Q: What does r²SCAN+U give for monoclinic CoMg2O8Ta2 (C2/c)?
A: The unit-cell volume (52 atoms) is 577.2 Å³.

Task: estimate the LAK result for ErPt3 (Pm-3m).
Answer: conventional cell volume (4 atoms) 70.48 Å³ and volume per atom 17.62 Å³

Task: estimate the vdW-DF2 result for TlBiS2 (R3m).
Answer: unit cell volume (hexagonal axes) 367.1 Å³, number of formula units Z 3 and volume per atom 30.59 Å³

Task: estimate the PET-OMat-S+D3(BJ) (machine-learned potential) result for MgTe (F-43m).
Answer: cell volume V 264.7 Å³, number of formula units Z 4 and volume per atom 33.09 Å³

Q: What does PET-OMat-S (machine-learned potential) give for rhombohedral Al2Te6Zn3 (R3)?
A: The unit cell volume (hexagonal axes, 33 atoms) is 1031 Å³.

Task: estimate the r2SCAN result for triclinic Ba4S7SeSn2 (P1).
Answer: volume of the unit cell 431.1 Å³, number of formula units Z 1 and volume per atom 30.79 Å³

Task: estimate the PBEsol result for tetragonal AsAu2CuTe4 (I-42m).
Answer: cell volume V (16 atoms) 458.0 Å³ and volume per atom 28.63 Å³

Q: What does SevenNet-l3i5 (machine-learned potential) give for tetragonal Hf2O10Zr3 (I4/mmm)?
A: The volume of the unit cell is 335.7 Å³ and the number of formula units Z is 2.

Q: What does PBEsol give for orthorhombic AlAs3GaIn (Pmm2)?
A: The unit cell volume (Z = 2) is 293.1 Å³.

Q: What does PBEsol give for tetragonal GeScV (I4/mmm)?
A: The cell volume (Z = 4) is 198.5 Å³.

Q: What does PBE give for Cd2SeTe (R3m)?
A: The unit cell volume (hexagonal axes) is 1604 Å³ and the number of atoms in the cell is 48.

Q: What does PBE+U give for orthorhombic CEuNi3 (Imma)?
A: The unit cell volume is 280.2 Å³ and the number of formula units Z is 4.

Q: What does PBEsol give for orthorhombic AlMoTiZn (Pmmm)?
A: The unit cell volume (4 atoms) is 58.80 Å³.

Q: What does PBE give for L21 AlCo2Zr?
A: The unit-cell volume (Z = 4) is 223.7 Å³.

Task: estimate the revPBE result for sylvite (muriate of potash).
Answer: volume of the unit cell 279.9 Å³ and number of formula units Z 4

Task: estimate the r2SCAN result for orthorhombic Mo5TaTi2 (Fmmm).
Answer: unit-cell volume 508.2 Å³ and number of atoms in the cell 32

Task: estimate the PBEsol result for MnRuAs (P-62m).
Answer: unit cell volume (Z = 3) 128.2 Å³

Q: What does HSE06 give for Tl2PbBr4 (C2/m)?
A: The unit-cell volume (Z = 2) is 534.9 Å³ and the volume per atom is 38.20 Å³.

Q: What does TPSS give for orthorhombic Si4TaTi3 (Pmmm)?
A: The unit-cell volume is 116.7 Å³ and the number of formula units Z is 1.

Task: estimate the MACE-MPA-0 (machine-learned potential) result for Co2PtNi2Al5 (I4mm).
Answer: volume of the unit cell 494.9 Å³, number of atoms in the cell 40 and volume per atom 12.37 Å³

Q: What does r2SCAN give for Ti36SnSi17N18 (P-6m2)?
A: The unit-cell volume (72 atoms) is 888.5 Å³.

Task: estimate the r2SCAN result for TiMnP (P-62m).
Answer: conventional cell volume (Z = 3) 116.2 Å³

Task: estimate the r2SCAN result for orthorhombic Al6Co5 (Immm).
Answer: unit cell volume 266.2 Å³, number of atoms in the cell 22 and volume per atom 12.10 Å³

Q: What does HSE06 give for Au4SnGeSb2 (Imma)?
A: The conventional cell volume is 708.2 Å³, the number of formula units Z is 4 and the volume per atom is 22.13 Å³.